{"formula": "Se2Cl2 (diselenium dichloride)", "sg": "#14", "xc": "r²SCAN+SOC", "spin splitting of the valence band [meV]": 0.00, "valence-band spin-splitting coefficient α [eV Å]": 0.00, "spin splitting of the conduction band [meV]": 0.00, "spin-splitting parameter α of the conduction band [eV Å]": 0.00}
{"formula": "K4CaU3O12", "sg": "Im-3m", "xc": "r²SCAN+SOC", "spin splitting of the valence band [meV]": 0.00, "valence-band spin-splitting coefficient α [eV Å]": 0.00, "spin splitting of the conduction band [meV]": 0.00, "spin-splitting parameter α of the conduction band [eV Å]": 0.00}
{"formula": "KAlW2O8 (potassium aluminum tungstate)", "sg": "#164", "xc": "r²SCAN+SOC", "spin splitting of the valence band [meV]": 0.00, "valence-band spin-splitting coefficient α [eV Å]": 0.00, "spin splitting of the conduction band [meV]": 0.00, "spin-splitting parameter α of the conduction band [eV Å]": 0.00}
{"formula": "V4NbTa3O20", "sg": "#6", "xc": "r²SCAN+SOC", "spin splitting of the valence band [meV]": 0.00, "spin splitting of the conduction band [meV]": 0.00}
{"formula": "CuReO4 (copper(I) perrhenate)", "sg": "#110", "xc": "r²SCAN+SOC", "spin splitting of the valence band [meV]": 12, "valence-band spin-splitting coefficient α [eV Å]": 0.07, "spin splitting of the conduction band [meV]": 0.00}
{"formula": "SiO2 (silica)", "sg": "#64", "xc": "r²SCAN+SOC", "spin splitting of the valence band [meV]": 0.00, "valence-band spin-splitting coefficient α [eV Å]": 0.00, "spin splitting of the conduction band [meV]": 0.00, "spin-splitting parameter α of the conduction band [eV Å]": 0.00}
{"formula": "C14H10ClN3Pd", "sg": "#15", "xc": "r²SCAN+SOC", "spin splitting of the valence band [meV]": 0.00, "valence-band spin-splitting coefficient α [eV Å]": 0.00, "spin splitting of the conduction band [meV]": 0.00, "spin-splitting parameter α of the conduction band [eV Å]": 0.00}
{"formula": "La2O3 (lanthanum oxide)", "sg": "#148", "xc": "r²SCAN+SOC", "spin splitting of the valence band [meV]": 0.00, "valence-band spin-splitting coefficient α [eV Å]": 0.00, "spin splitting of the conduction band [meV]": 0.00, "spin-splitting parameter α of the conduction band [eV Å]": 0.00}
{"formula": "LaK2Cl5", "sg": "#62", "xc": "r²SCAN+SOC", "spin splitting of the valence band [meV]": 0.00, "valence-band spin-splitting coefficient α [eV Å]": 0.00, "spin splitting of the conduction band [meV]": 0.00, "spin-splitting parameter α of the conduction band [eV Å]": 0.00}
{"formula": "Na5CsSb2", "sg": "#71", "xc": "r²SCAN+SOC", "spin splitting of the valence band [meV]": 0.00, "valence-band spin-splitting coefficient α [eV Å]": 0.00, "spin splitting of the conduction band [meV]": 0.00, "spin-splitting parameter α of the conduction band [eV Å]": 0.00}
{"formula": "RuIn2I8", "sg": "#12", "xc": "r²SCAN+SOC", "spin splitting of the valence band [meV]": 0.00, "valence-band spin-splitting coefficient α [eV Å]": 0.00, "spin splitting of the conduction band [meV]": 0.00, "spin-splitting parameter α of the conduction band [eV Å]": 0.00}
{"formula": "FrRbAs3", "sg": "Fmmm", "xc": "r²SCAN+SOC", "spin splitting of the valence band [meV]": 0.00, "valence-band spin-splitting coefficient α [eV Å]": 0.00, "spin splitting of the conduction band [meV]": 0.00, "spin-splitting parameter α of the conduction band [eV Å]": 0.00}
{"formula": "NaC3O3N3H3Cl", "sg": "#194", "xc": "r²SCAN+SOC", "spin splitting of the valence band [meV]": 0.00, "valence-band spin-splitting coefficient α [eV Å]": 0.00, "spin splitting of the conduction band [meV]": 0.00, "spin-splitting parameter α of the conduction band [eV Å]": 0.00}
{"formula": "RbLi2TeI", "sg": "I4mm", "xc": "r²SCAN+SOC", "spin splitting of the valence band [meV]": 0.00, "spin splitting of the conduction band [meV]": 0.00, "spin-splitting parameter α of the conduction band [eV Å]": 0.06}
{"formula": "C14H18Br2I2N2", "sg": "#2", "xc": "r²SCAN+SOC", "spin splitting of the valence band [meV]": 0.00, "valence-band spin-splitting coefficient α [eV Å]": 0.00, "spin splitting of the conduction band [meV]": 0.00, "spin-splitting parameter α of the conduction band [eV Å]": 0.00}
{"formula": "CaCrO4·H2O", "sg": "#61", "xc": "r²SCAN+SOC", "spin splitting of the valence band [meV]": 0.00, "valence-band spin-splitting coefficient α [eV Å]": 0.00, "spin splitting of the conduction band [meV]": 0.00, "spin-splitting parameter α of the conduction band [eV Å]": 0.00}
{"formula": "CaO2 (calcium peroxide)", "sg": "#15", "xc": "r²SCAN+SOC", "spin splitting of the valence band [meV]": 0.00, "valence-band spin-splitting coefficient α [eV Å]": 0.00, "spin splitting of the conduction band [meV]": 0.00, "spin-splitting parameter α of the conduction band [eV Å]": 0.00}
{"formula": "ilmenite-type ZnSiO3", "sg": "R-3", "xc": "r²SCAN+SOC", "spin splitting of the valence band [meV]": 0.00, "valence-band spin-splitting coefficient α [eV Å]": 0.00, "spin splitting of the conduction band [meV]": 0.00, "spin-splitting parameter α of the conduction band [eV Å]": 0.00}
{"formula": "SnZrS3", "sg": "#11", "xc": "r²SCAN+SOC", "spin splitting of the valence band [meV]": 0.00, "valence-band spin-splitting coefficient α [eV Å]": 0.00, "spin splitting of the conduction band [meV]": 0.00, "spin-splitting parameter α of the conduction band [eV Å]": 0.00}
{"formula": "SiSe (silicon monoselenide)", "sg": "#74", "xc": "r²SCAN+SOC", "spin splitting of the valence band [meV]": 0.00, "valence-band spin-splitting coefficient α [eV Å]": 0.00, "spin splitting of the conduction band [meV]": 0.00, "spin-splitting parameter α of the conduction band [eV Å]": 0.00}
{"formula": "La2O2Se (lanthanum oxyselenide)", "sg": "#164", "xc": "r²SCAN+SOC", "spin splitting of the valence band [meV]": 0.00, "valence-band spin-splitting coefficient α [eV Å]": 0.00, "spin splitting of the conduction band [meV]": 0.00, "spin-splitting parameter α of the conduction band [eV Å]": 0.00}